According to r²SCAN+SOC, hexagonal Al7Sb [P-6m2] has a unit cell volume of 141.4 Å³, a number of atoms in the cell of 8 and a volume per atom of 17.67 Å³.
According to MACE-MPA-0 (machine-learned potential), cubic Be5Zn [F-43m] has a unit cell volume (Z = 4) of 211.0 Å³ and a volume per atom of 8.790 Å³.
According to PBEsol+D3, wurtzite MgSe [P63mc] has a unit cell volume (4 atoms) of 101.3 Å³.
According to r²SCAN+rVV10, triclinic (C6H4S4)(C6O2I4) [P-1] has a unit cell volume (Z = 1) of 434.5 Å³.
According to HSE06, MgZrZn [P4/nmm] has a unit cell volume (Z = 2) of 119.1 Å³.
According to r2SCAN, NaBeSb [P4/nmm] has a unit cell volume of 128.1 Å³ and a number of atoms in the cell of 6.
At the PET-MAD-S 1.6 (machine-learned potential) level, trigonal LaYCu2Ge2 [P-3m1] shows a unit cell volume (6 atoms) of 123.2 Å³.
According to PET-MAD-S 1.6 (machine-learned potential), orthorhombic In4NAs3 [Pmm2] has a unit cell volume (8 atoms) of 196.3 Å³.
According to vdW-DF3-opt1, tetragonal Ge [I4/mmm] has a unit cell volume of 36.97 Å³ and a number of atoms in the cell of 2.
According to PET-OMAD-S (machine-learned potential), B2 LiHg has a unit cell volume of 34.41 Å³ and a number of atoms in the cell of 2.
According to r2SCAN, cubic Mg4La4Zn3CdIn4 [P-43m] has a unit cell volume (16 atoms) of 399.6 Å³.
According to HSE06, monoclinic Na3BSe3 [P21/c] has a unit cell volume of 660.2 Å³, a number of formula units Z of 4 and a volume per atom of 23.58 Å³.